DFT results

- ZrTiCoSi$_2$ [I-4m2]: GGA-PBE conventional cell volume (10 atoms) 154.4 Å³, volume per atom 15.44 Å³
- SrCuSeF [P4/nmm]: HSEsol conventional cell volume 141.3 Å³, number of atoms in the cell 8
- Li$_2$GeO$_3$ [Cmc2$_1$]: PBE0 conventional cell volume (24 atoms) 254.9 Å³
- TaN [P6$_3$mc]: GGA-PBE conventional cell volume (Z = 2) 52.63 Å³
- BaCo$_2$Sb$_2$ [I4/mmm]: GGA-PBEsol conventional cell volume (10 atoms) 218.8 Å³
- YRu$_3$AlSn [P6/mmm]: r²SCAN conventional cell volume 216.8 Å³, number of atoms in the cell 12
- Ca$_3$SbBrCl$_2$ [P4/mmm]: HSE conventional cell volume (Z = 1) 218.8 Å³
- Sc$_2$ZnAl$_9$ [P4/mmm]: r²SCAN conventional cell volume (12 atoms) 201.0 Å³, volume per atom 16.75 Å³
- Au$_7$Rh [Fm-3m]: GGA-PBEsol conventional cell volume 529.5 Å³, number of atoms in the cell 32
- Sc$_2$PBr$_2$ [P-3m1]: r2SCAN+rVV10 conventional cell volume (Z = 1) 116.2 Å³, volume per atom 23.24 Å³
- NaBaOs$_4$P$_4$ [Cmmm]: r²SCAN conventional cell volume (20 atoms) 389.6 Å³, volume per atom 19.48 Å³
- Cs$_2$HfClBr$_5$ [I4mm]: GGA-PBEsol conventional cell volume (Z = 2) 620.2 Å³
- K$_2$N$_2$F [C2/m]: BLYP conventional cell volume 199.0 Å³, number of atoms in the cell 10, volume per atom 19.90 Å³
- ZnCl2 [Pna21]: GGA-PBEsol conventional cell volume (12 atoms) 301.6 Å³
- Sc$_{17}$TaMo$_2$TcO$_{36}$ [P1]: r²SCAN conventional cell volume (57 atoms) 641.2 Å³, volume per atom 11.25 Å³
- Cs$_2$K$_2$BeBi$_2$ [R3m]: GGA-PBEsol conventional cell volume (hexagonal axes) 972.5 Å³, number of atoms in the cell 21